Formula & Space group & Method & Remark & Result \\
\hline
monoclinic As2TeSe2 & P2_1/c & r2SCAN+rVV10 & - & volume of the unit cell (20 atoms) 553.0 Å³; volume per atom 27.65 Å³ \\
rhombohedral Ir2Zn3 & R-3m & vdW-DF-C09 & - & cell volume (hexagonal axes) 203.1 Å³; number of atoms in the cell 15; volume per atom 13.54 Å³ \\
tetragonal Al4C2SSe & I-4 & PET-OMAD-S (machine-learned potential) & - & unit-cell volume 252.8 Å³; number of formula units Z 2; volume per atom 15.80 Å³ \\
Fe22ZnC6 & Fm-3m & r²SCAN & - & unit-cell volume (116 atoms) 1167 Å³ \\
tetragonal BaAgGa3 & I-4m2 & vdW-DF2 & - & unit cell volume (10 atoms) 271.7 Å³ \\
tetragonal Y5CoZn4 & P4/mmm & r²SCAN & - & unit cell volume 220.5 Å³; number of atoms in the cell 10 \\
hexagonal NaF2H & P6_3/mmc & PET-MAD-S 1.6 (machine-learned potential) & - & unit cell volume 93.20 Å³; number of formula units Z 2; volume per atom 11.65 Å³ \\
monoclinic Lu2TaNbO8 & P2 & MACE-MPA-0+D3(BJ) (machine-learned potential) & - & unit cell volume 141.4 Å³; number of formula units Z 1 \\
tetragonal LaRuAsO & P4/nmm & GGA-PBE & - & unit cell volume 147.4 Å³; number of formula units Z 2 \\
double perovskite Cs2AgAsBr6 & - & DFT-LDA & - & conventional cell volume (40 atoms) 1203 Å³ \\
tetragonal TiMoCo3Pt3 & P-4m2 & GGA-PBEsol & - & cell volume 106.3 Å³; number of formula units Z 1 \\
tetragonal LuZnAlC2 & P-4m2 & PET-OMAD-S (machine-learned potential) & - & cell volume 69.15 Å³; number of formula units Z 1; volume per atom 13.83 Å³ \\
trigonal CdMn2Cl6 & P-31m & r2SCAN+U+rVV10 & - & conventional cell volume (Z = 1) 211.2 Å³ \\
tetragonal AgAuRe2O8 & I-4 & GGA-PBEsol & - & cell volume V (24 atoms) 326.1 Å³; volume per atom 13.59 Å³ \\
Ga2SbAs & P3m1 & PET-MAD-S 1.6 (machine-learned potential) & - & cell volume V 310.0 Å³; number of formula units Z 3 \\
monoclinic PtSe2O8 & C2/m & r2SCAN+D3(BJ) & doubtful: it relaxed to a cell whose proportions differ from the given one's by over 8% & unit cell volume 310.2 Å³; number of atoms in the cell 22 \\